| Compound | Space group | Functional | Result |
|---|---|---|---|
| Mg2Pd3Au4 | C2/m | DFT-r2SCAN | energy above hull 64 meV/atom; cohesive energy 3.70 eV/atom; states at Fermi level 0.30 per eV per atom; unenhanced Sommerfeld coefficient 6.48 mJ/(mol K²); density 13.04 g/cm³; formation energy with spin-orbit coupling -0.440 eV/atom |
| Ba3HoPu2O9 | P-3m1 | DFT-r2SCAN | energy above hull 16 meV/atom; states at Fermi level 0.74 per eV per atom; unenhanced Sommerfeld coefficient 26.4 mJ/(mol K²); density 8.09 g/cm³; net moment without 4f moments 0.00 μB per formula unit |
| Cr2ZrS4 | C2/m | DFT-r2SCAN | energy above hull 47 meV/atom; cohesive energy 4.76 eV/atom; states at Fermi level 0.43 per eV per atom; unenhanced Sommerfeld coefficient 7.07 mJ/(mol K²); density 4.13 g/cm³ |
| ZrTi2Ga | P4/mmm | DFT-r2SCAN | energy above hull 75 meV/atom; cohesive energy 4.80 eV/atom; states at Fermi level 0.57 per eV per atom; unenhanced Sommerfeld coefficient 5.40 mJ/(mol K²); density 5.95 g/cm³ |